r²SCAN+rVV10 with HSE06 band edges run on arsenic monosulfide (AsS) (space group No. 60), S-site Cl, site 8d at 0.13 0.12 0.45 (remark: further charges may be stable) finished: E_ZPL (hole capture, initial charge -1) = 0.86 eV, lattice relaxation energy for hole capture by the -1 charge state = 0.66 eV
r2SCAN run on Ni2As3 (space group R-3c) finished: ε″ (interband, 0.5 eV) = 43, ε″ (interband, 0.75 eV) = 62, ε″ (interband, 1 eV) = 61, ε″ (interband, 1.25 eV) = 39, ε″ (interband, 1.5 eV) = 36, ε″ (interband, 2 eV) = 27
r2SCAN run on yttrium zirconium oxide Y₂ZrO₅ (space group No. 62), at 600 K finished: lattice heat conductivity = 3.6 W/m-K, isotopically pure lattice thermal conductivity = 3.7 W/m-K, lattice thermal conductivity at a crystallite size of 100 nm = 3.1 W/m-K, thermal diffusivity due to phonons = 1.1 mm²/s, C_V = 3.29 MJ/(m³ K), heat-capacity-weighted anharmonic linewidth (% of frequency) = 4.2
HSE06 run on lithium iron phosphate (LiFePO₄) (space group No. 62) finished: highest Fe on-site moment magnitude within atom-centered spheres = 3.46 Bohr magnetons; vs experiment: ordered moment 3.8 μB (olivine, for Fe, neutron diffraction)
HSE06 run on B₄Ni₃O₁₀Zn (space group No. 1) finished: calculated smallest direct band-gap energy E_g,dir = 5.34 eV
r²SCAN+rVV10 with HSE06 band edges run on silver mercury aluminum telluride AgHg₂AlTe₄ (space group No. 121), Al-site vacancy finished: (-2/-3) level relative to the valence band maximum = 0.81 eV, (-2/-3) level's depth below the conduction band minimum = 0.16 eV
r2SCAN run on hcp Sc (space group P63/mmc) finished: plasma frequency = 3.12 eV, r.m.s. Fermi speed = 3.35 ×10⁵ m/s, ρλ = 17.2 ×10⁻¹⁶ Ω m², lowest Drude plasma frequency = 2.78 eV, ω_p,max = 3.70 eV, figure of merit ρλ along the optimal transport axis = 12.1 ×10⁻¹⁶ Ω m²
r2SCAN run on orthorhombic copper germanide, at 300 K (remark: metallic, and in good metals electrons carry most of the heat; the lattice part leaves out scattering by electrons, so may be too high) finished: electronic contribution to the thermal conductivity (WF law, PBEsol, 300 K) = 99 W/m-K, lattice heat conductivity = 2.9 W/m-K, isotopically pure lattice thermal conductivity = 3.0 W/m-K, lattice thermal conductivity at a crystallite size of 100 nm = 2.5 W/m-K, thermal diffusivity due to phonons = 0.92 mm²/s, C_V = 3.20 MJ/(m³ K), heat-capacity-weighted anharmonic linewidth (% of frequency) = 3.8
r2SCAN run on lanthanum gallium niobium oxide La₆Ga₁₁NbO₂₈ (space group No. 5) finished: V/N = 13 Å³/atom
r2SCAN run on ordered Hf₀.₇₅Zr₀.₂₅O₂ (space group No. 121) finished: rate of change of band-gap energy with temperature at room temperature = -0.58 meV/K, zero-point renormalization of the band gap = -455 meV, ΔE_g at room temperature relative to the static-lattice gap = -546 meV, E_g(300 K) − E_g(0 K) = -91 meV, average electronic permittivity ε_el = 4.80
HSE06 run on 2H β-gallium selenide, Se-site I finished: (+1/0) level relative to the valence band maximum = 1.45 eV, (+1/0) level's depth below the conduction band minimum = 0.43 eV, (0/-1) level relative to the valence band maximum = 1.48 eV, (0/-1) level's depth below the conduction band minimum = 0.41 eV
HSE06 + SOC run on lutetium gold silicide LuAuSi (space group No. 187), mobile electrons finished: thermopower at 900 K for a doping level of 1e+18 cm⁻³ = -21 μV K⁻¹, thermopower at 900 K for a doping level of 1e+19 cm⁻³ = -21 μV K⁻¹, thermopower at 900 K for a doping level of 1e+20 cm⁻³ = -23 μV K⁻¹, thermopower at 900 K for a doping level of 1e+21 cm⁻³ = -38 μV K⁻¹
r2SCAN run on nickel palladium silicide NiPdSi₂ (space group No. 11) finished: second-order elastic constant C46 = -14.9 GPa
HSE06 run on intermetallic TiMnPtAl (space group No. 216), (110)-oriented surface, 4.2 Å film (remark: doubtful) finished: largest on-site spin moment = 4.103 Bohr magnetons
HSE06 run on Cd4At7Cl (space group P1) finished: calculated band gap = 2.6 eV
r2SCAN run on Li3AgU3Se8 (space group R-3m) finished: occupied Se 4p band center relative to the valence band maximum = -2.76 eV